First-principles data

HSE06 predicts that La3Pt3InGaSn (space group Pm) (under biaxial strain of -4.5% in the (100) plane) has a density of electronic states g(E) within roughly 0.2 eV on either side of the Fermi level of 0.449 states/eV per atom, an E(ε) − E(0) of 52.44 meV per atom and a ⟨σ_∥⟩ (tension positive) of -8.439 GPa.
HSE06 predicts that Hf4NiAl (space group I422) has a density of electronic states g(E) within roughly 0.2 eV on either side of the Fermi level of 0.840 states/eV per atom.
HSE06 predicts that ZrAu4Ag (space group C2/m) (remark: doubtful: the cells may differ in a second way, such as a distortion that only some of them made, so their differences needn't come from the stated change) has a density of electronic states g(E) within roughly 0.2 eV on either side of the Fermi level of 0.383 states/eV per atom.
HSE06 predicts that Ti2TaVN2 (space group P4mm) has a density of electronic states g(E) within roughly 0.2 eV on either side of the Fermi level of 0.305 states/eV per atom.
PBEsol predicts that CaMg5Cu2(010) surface (space group Immm) (thickness t = 4.1 Å) (remark: doubtful) has a density of electronic states g(E) within roughly 0.2 eV on either side of the Fermi level of 0.766 states/eV per atom.
LDA gives MoPt5Cu4 (space group P4/mmm) (under biaxial strain of -1% in the (001) plane) a density of electronic states g(E) within roughly 0.2 eV on either side of the Fermi level of 0.776 states/eV per atom.
r²SCAN+D3(BJ)+SOC gives ZrTa2WC4 (space group C2/m) a density of electronic states g(E) within roughly 0.2 eV on either side of the Fermi level of 0.353 states/eV per atom.
LDA gives CoPt (space group P-3m1) (with the lattice vectors of CoNi) a density of electronic states g(E) within roughly 0.2 eV on either side of the Fermi level of 0.741 states/eV per atom, a mean Fermi velocity ⟨v_F⟩ of 4.870 10⁵ m/s, a near-E_F spin polarization of -10.36 % and a largest atomic spin magnetic moment of 1.602 μB. Experimentally, unstrained CoPt (CuAuI type, P4/mmm) has an ordered moment of 1.6 μB (for Co, atomically ordered).
PBEsol predicts that Cu2RhCl6 (space group R-3) has a density of electronic states g(E) within roughly 0.2 eV on either side of the Fermi level of 0.860 states/eV per atom, a near-E_F spin polarization of -75.45 % and a largest atomic spin magnetic moment of 0.226 μB.
vdW-DF3-opt1 predicts that AuZn(001) surface (space group P213) (thickness t = 5.0 Å) (remark: doubtful) has a density of electronic states g(E) within roughly 0.2 eV on either side of the Fermi level of 0.398 states/eV per atom.
r2SCAN gives MgZr2Rh (space group P4mm) (at a pressure of 6 GPa) a density of electronic states g(E) within roughly 0.2 eV on either side of the Fermi level of 0.435 states/eV per atom and a mean Fermi velocity ⟨v_F⟩ of 4.402 10⁵ m/s.
rVV10 gives Mo3Se4 (space group R-3m) (with the lattice vectors of Bi3Se4) a density of electronic states g(E) within roughly 0.2 eV on either side of the Fermi level of 0.838 states/eV per atom, a c11 of 141.2 GPa, a c12 of 37.15 GPa, a c13 of 0.40 GPa, a c33 of -2.21 GPa and a c44 of -1.09 GPa.
optB88-vdW predicts that a (100) surface slab of LaPtRhGe2 (thickness t ≈ 8 Å (ordered-cell indices)) has a density of electronic states g(E) within roughly 0.2 eV on either side of the Fermi level of 0.639 states/eV per atom.
r2SCAN gives TiNbMo2O6 (space group R3) (at a pressure of 2.5 GPa) a density of electronic states g(E) within roughly 0.2 eV on either side of the Fermi level of 0.220 states/eV per atom, a near-E_F spin polarization of -85.98 % and a largest atomic spin magnetic moment of 1.814 μB.
PBEsol+SOC predicts that ZrCr2Mn (space group F-43m) (on the lattice of TiCr2Mn) has a density of electronic states g(E) within roughly 0.2 eV on either side of the Fermi level of 0.631 states/eV per atom and a largest atomic spin magnetic moment of 0.000 μB.
LAK predicts that AuCu3 (space group P63/mmc) (with the lattice vectors of PdCu3) has a density of electronic states g(E) within roughly 0.2 eV on either side of the Fermi level of 0.308 states/eV per atom.
LDA gives Sc2SnC (space group R-3m) a density of electronic states g(E) within roughly 0.2 eV on either side of the Fermi level of 0.388 states/eV per atom and a mean Fermi velocity ⟨v_F⟩ of 5.012 10⁵ m/s.
HSE06 predicts that SnCSi (space group Imm2) (under biaxial strain of +1.2% in the (001) plane) has a density of electronic states g(E) within roughly 0.2 eV on either side of the Fermi level of 0.112 states/eV per atom, an E(ε) − E(0) of 2.752 meV per atom and a ⟨σ_∥⟩ (tension positive) of 2.057 GPa.
HISS gives Ta3Ti2W3 (space group Immm) (+1.6% uniaxial deformation along [001], cell otherwise fixed) a density of electronic states g(E) within roughly 0.2 eV on either side of the Fermi level of 0.668 states/eV per atom, an E(ε) − E(0) of 4.481 meV per atom and a uniaxial stress (+ tensile, − compressive) of 4.792 GPa.
OFR2 predicts that Sc5Ag4Sn (space group P4/mmm) (remark: doubtful: the average over energy may be far from the value at the Fermi level itself, and can even change the other way) has a density of electronic states g(E) within roughly 0.2 eV on either side of the Fermi level of 0.825 states/eV per atom.
PBEsol gives V2Fe3Al (space group P4/mmm) a density of electronic states g(E) within roughly 0.2 eV on either side of the Fermi level of 0.837 states/eV per atom, a near-E_F spin polarization of 51.46 %, a Hill shear modulus of 113.2 GPa, an aggregate Young's modulus Y (VRH) of 291.6 GPa, a c11 of 375.0 GPa and a c12 of 162.8 GPa.
PBEsol gives LaPd6As (space group P4/mmm) a density of electronic states g(E) within roughly 0.2 eV on either side of the Fermi level of 0.429 states/eV per atom, a Hill shear modulus of 32.80 GPa, an aggregate Young's modulus Y (VRH) of 91.65 GPa, a c11 of 173.5 GPa, a c12 of 124.8 GPa and a c13 of 140.7 GPa.
PBEsol gives Ti2ZnAl(110) surface (space group P4/mmm) (thickness t = 5.9 Å) a density of electronic states g(E) within roughly 0.2 eV on either side of the Fermi level of 1.350 states/eV per atom.
LDA predicts that Hf2PSe2 (space group R-3m) has a density of electronic states g(E) within roughly 0.2 eV on either side of the Fermi level of 0.298 states/eV per atom.